Calculated properties

compound; space group; case; experiment; functional; remark; result
orthorhombic TaTi3SiC2; #63; -; -; PET-MAD-S 1.6 (machine-learned potential); -; "Voigt–Reuss–Hill shear modulus 116.1 GPa; modulus of elasticity (Hill average) 289.1 GPa; νH 0.245; vL (polycrystal) 7.020 km/s; speed of sound (shear waves, polycrystal) 4.079 km/s; elastic Debye temperature θD 575.9 K"
ZnSbP; P41; -; -; DFT-r2SCAN; -; "shear modulus 32 GPa; modulus of elasticity 80 GPa"
tetragonal Na2HfReO6; #87; -; -; DFT-HSE06; -; largest absolute integrated magnetization in any Re atomic sphere 0.45 Bohr magnetons
rhombohedral NaTbS2; #166; at 600 K; -; DFT-r2SCAN; -; "median group speed of heat-carrying modes in the direction of best heat conduction 1.7 km/s; κ-weighted median phonon lifetime for transport along the most conductive direction 3.5 ps"
MgCu2 on AlGaN2(0001); -; -; -; r²SCAN with HSE06 band edges; this method failed its lab check; "ΦBn 2.22 eV; ΦBp 1.96 eV"
FeSi-type OsSi; P213; -; formation enthalpy -65.2 kJ/mol (298 K); revPBE; -; formation energy from the elements -0.34 eV/atom
cubic Sr2CrSbO6; -; -; -; r²SCAN with spin–orbit coupling; -; "magnetic anisotropy energy density -0.011 MJ/m³; anisotropy energy E_ani -0.0083 meV per magnetic atom"
filled skutterudite LaRu4Sb12; -; -; -; DFT-r2SCAN; -; "elastic constant C33 206 GPa; elastic constant C44 45.1 GPa; elastic constant C66 45.1 GPa"
tetragonal TiVNi2Si4; #123; -; -; DFT-PBEsol; -; V/N 12.1 A^3/atom
orthorhombic BaSr5Mg6; #65; -; -; DFT-r2SCAN; -; "C11 41.6 GPa; C12 1.4 GPa; C13 16.5 GPa; C22 41.1 GPa; C23 16.6 GPa; C33 25.8 GPa"
orthorhombic CaIrZn3; #63; -; -; DFT-r2SCAN; -; "imaginary part of the interband dielectric function at 0.5 eV 94; imaginary part of the interband dielectric function at 0.75 eV 58; imaginary part of the interband dielectric function at 1 eV 39; imaginary part of the interband dielectric function at 1.25 eV 24; imaginary part of the interband dielectric function at 1.5 eV 16; imaginary part of the interband dielectric function at 2 eV 13"
tetragonal Ta2Co; #140; -; -; DFT-r2SCAN; -; ρ(300 K) 48.5 μΩ cm
rhombohedral InAl3P3Sb; #160; -; -; DFT-PBEsol; -; formation energy from the elements -0.32 eV/atom
CuAu(101) on LaScO3(100) (orthorhombic perovskite structure); -; -; -; r²SCAN+rVV10 with HSE06 band edges; -; ΦBn 2.85 eV
Rb4Mg3H10; Cmce; K on Rb's site, site 8f at 0 0.04 0.36; -; DD-RSH-CAM; -; "charge-state transition level (0/2+) referenced to the VBM 2.46 eV; charge-state transition level (0/2+) under the CBM 3.60 eV"
Tl2ZnSnS4; I-42m; 119Sn Mössbauer spectrum; -; r²SCAN+rVV10; -; "Sn isomer shift relative to CaSnO3 or SnO2 1.37 mm/s; quadrupole splitting ΔEQ of Sn 0.44 mm/s; electric field gradient (EFG) Vzz at tin nuclei -5.32 ×10²¹ V/m²; EFG asymmetry parameter η at the Sn site 0.00"
rhombohedral Zn2TeSe; #160; at 600 K; -; r²SCAN+rVV10; -; "lattice thermal conductivity (κl) along [100] 5.3 W/m·K; lattice thermal conductivity along the b axis 5.3 W/m·K; κL,c 5.0 W/m·K"
antifluorite Mg2C; -; vacancy on the C sublattice; -; DFT-HSE06; further charges may be stable; "charge-state transition level (+/2+) referenced to the VBM 1.33 eV; charge-state transition level (+/2+) under the CBM 0.07 eV; charge-state transition level (0/+) referenced to the VBM 1.38 eV; donor ionization energy (0/+) 0.02 eV"
melt-quenched amorphous Si0.595N0.405:H (16 at.% H, mass density 2.310 g cm⁻³); -; -; -; r²SCAN+rVV10; a learned potential made the glass; pressure -1.6 GPa
hexagonal ScMg3; #194; -; -; DFT-r2SCAN; -; "ħω_p (intraband, unscreened) 4.21 eV; minimum Drude plasma frequency over polarization directions 4.14 eV; lowest plasmon excitation energy 11.53 eV; −Re(ε)/Im(ε) at a wavelength of 633 nm 0.69; solar absorptance of an opaque sample 35 %; daylight transmission at 10 nm thickness 32 %"
orthorhombic Zr3CoN; #63; -; -; DFT-r2SCAN; -; "mean Bader charge on zirconium atoms 1.33 e; mean Bader charge on cobalt atoms -2.07 e; mean Bader charge on nitrogen atoms -1.93 e"
RbFe2SnBr8; P1; -; -; r²SCAN+U+rVV10; -; "effective mass of holes in the [110] direction 3.9 m_e; hole effective mass along a direction 2° from [1−10] 5.0 m_e"
monoclinic MgPtAl3; #11; -; -; DFT-r2SCAN; -; bulk elastic modulus 74 GPa
Ba3Ge2Te6; I4/mmm; -; -; r²SCAN+rVV10; -; "450 nm reflectance 23 %; 550 nm reflectance 25 %; 633 nm reflectance 22 %; 650 nm reflectance 24 %"
La2CuInS5; Cmc21; -; -; DFT-r2SCAN; -; "electron effective mass along [100] 0.27 m_e; conduction-band effective mass along b 0.31 m_e; electron effective mass along the c axis 0.63 m_e"
AuSnAs; C2; -; -; DFT-PBEsol; -; formation energy from the elements -0.08 eV/atom
hexagonal La2YAg6; #191; -; -; DFT-r2SCAN; -; "mean Bader charge on lanthanum atoms 1.43 e; mean Bader charge on yttrium atoms 1.69 e; mean Bader charge on silver atoms -0.76 e"
monoclinic Hg2Ge2AsP3; #5; -; -; r²SCAN with spin–orbit coupling; The undoped crystal's own electrons and holes change the coefficient by 10 μV/K or more up to 10¹⁸ per cm³ at 300 K, up to 10¹⁹ at 600 K and up to 10¹⁹ at 900 K, and the second set's often at heavier doping and lower temperature too. Those values, of which some even have their sign reversed, hang on the gap, and on giving electrons and holes the same relaxation time. r2SCAN usually makes a gap too narrow. HSE06 gives these bands a gap of 0.49 eV; "thermopower S at 300 K (undoped, direction of third-highest electrical conductivity) -153 μV K⁻¹; thermopower S at 600 K (undoped, direction of third-highest electrical conductivity) -94 μV K⁻¹; thermopower S at 900 K (undoped, direction of third-highest electrical conductivity) -74 μV K⁻¹"
AgGa2Ge2As5; C2; -; -; DFT-r2SCAN; -; "ρ_calc 5.45 g/cm³; decomposition energy (negative if stable) 50 meV atom⁻¹; cohesive energy Ec 3.23 eV/atom; total density of states (TDOS) at EF 0.00 per eV per atom"
orthorhombic Zn3HfPN5; #36; -; -; r²SCAN+rVV10; -; magnetization M 0.00 Bohr magnetons per atom
monoclinic Sr3WO6; #12; -; -; DFT-r2SCAN; -; ε(0) 28.4
tetragonal NiPt; #129; -; -; DFT-r2SCAN; -; "total DOS at the Fermi energy calculated with SOC 0.80 per eV per atom; cohesive energy Ec including the spin-orbit interaction 4.91 eV/atom"